* monoclinic Ba₅Ga₂Ge₇ (C2/m): DFT-r2SCAN energy above the hull (EAH) 1 meV atom⁻¹, E_coh per atom 3.72 eV/atom, density of states at the Fermi level 0.31 per eV per atom, band-structure Sommerfeld coefficient γ_band 10.1 mJ/(mol K²), volumetric mass density 5.48 g/cm³
* triclinic Mg₂In₄Bi₃ (P1̄): r2SCAN+rVV10 energy above the hull (EAH) 102 meV atom⁻¹, E_coh per atom 2.46 eV/atom, density of states at the Fermi level 0.39 per eV per atom, band-structure Sommerfeld coefficient γ_band 8.37 mJ/(mol K²), volumetric mass density 7.54 g/cm³, ΔEf with SOC -0.025 eV/atom
* orthorhombic NaPd₃Si₂ (Imm2): DFT-r2SCAN energy above the hull (EAH) 0.0 meV atom⁻¹, E_coh per atom 4.42 eV/atom, density of states at the Fermi level 0.20 per eV per atom, band-structure Sommerfeld coefficient γ_band 2.88 mJ/(mol K²), volumetric mass density 6.75 g/cm³ [measured: density 6.68 g/cm³ (orthorhombic, directly measured, not X-ray density)]
* tetragonal MgTa₂Ni₉ (P4/mmm): DFT-r2SCAN energy above the hull (EAH) 6 meV atom⁻¹, E_coh per atom 5.22 eV/atom, density of states at the Fermi level 0.12 per eV per atom, band-structure Sommerfeld coefficient γ_band 3.5 mJ/(mol K²), volumetric mass density 10.64 g/cm³, ΔEf with SOC -0.269 eV/atom